Computed values

Hg2TcO2F4 [C2/m, No. 12] by r2SCAN+rVV10 → density of states effective mass for electrons 1.9 m0, conduction band effective density of states Nc at 300 K 6.8e+19 per cm³, energy offset of the next same-spin conduction band 0.00 eV, hole effective mass mp* 3.0 m0, density-of-states mass md* for holes 4.4 m0, VB effective density of states at 300 K 2.3e+20 per cm³